When orthorhombic IrInGa2 (Cmcm) is calculated with r2SCAN, the average net Bader charge per Ir atom is -1.36 e, the average net Bader charge per In atom is 0.69 e and the average net Bader charge per Ga atom is 0.34 e.

When orthorhombic Cu2SF (Imma) is calculated with r2SCAN, the average net Bader charge per Cu atom is 0.77 e, the average net Bader charge per S atom is -0.76 e and the average net Bader charge per F atom is -0.77 e.

When tetragonal VRu3Ga2 (P4/mmm) is calculated with r2SCAN, the average net Bader charge per V atom is 1.22 e, the average net Bader charge per Ru atom is -0.75 e and the average net Bader charge per Ga atom is 0.51 e.

When monoclinic Tl2Pb3HfSe6 (C2/m) is calculated with r2SCAN+rVV10, the average net Bader charge per Tl atom is 0.53 e, the average net Bader charge per Pb atom is 0.95 e, the average net Bader charge per Hf atom is 2.07 e and the average net Bader charge per Se atom is -1.00 e.

When orthorhombic Mn2CoB2 (Cmmm) is calculated with r2SCAN, the average net Bader charge per Mn atom is 0.76 e, the average net Bader charge per Co atom is -0.17 e and the average net Bader charge per B atom is -0.67 e.

We ran r2SCAN+rVV10 on triclinic ordered In0.5Al0.5Se (P-1) and found that its average net Bader charge per In atom is 0.62 e, its average net Bader charge per Al atom is 2.22 e and its average net Bader charge per Se atom is -1.42 e.

When orthorhombic Ca3Au7Sn2Ge2 (Imm2) is calculated with r2SCAN, the average net Bader charge per Ca atom is 1.45 e, the average net Bader charge per Au atom is -0.68 e, the average net Bader charge per Sn atom is 0.26 e and the average net Bader charge per Ge atom is -0.05 e.

When triclinic Pd4Pt7In (P-1) is calculated with r2SCAN, the average net Bader charge per Pd atom is 0.08 e, the average net Bader charge per Pt atom is -0.20 e and the average net Bader charge per In atom is 1.12 e.

When orthorhombic Ca3Ru2Ga9 (Immm) is calculated with r2SCAN, the average net Bader charge per Ca atom is 1.34 e, the average net Bader charge per Ru atom is -0.78 e and the average net Bader charge per Ga atom is -0.27 e.

When tetragonal CaLa3Co8P8 (P4/mmm) is calculated with r2SCAN, the average net Bader charge per Ca atom is 1.38 e, the average net Bader charge per La atom is 1.55 e, the average net Bader charge per Co atom is 0.08 e and the average net Bader charge per P atom is -0.83 e.

We ran r2SCAN on tetragonal Ir4Si5 (P-4c2) and found that its average net Bader charge per Ir atom is -1.53 e and its average net Bader charge per Si atom is 1.22 e.

When Tb4ZrAl15 (R-3m) is calculated with r2SCAN, the average net Bader charge per Tb atom is 1.06 e, the average net Bader charge per Zr atom is 1.02 e and the average net Bader charge per Al atom is -0.35 e.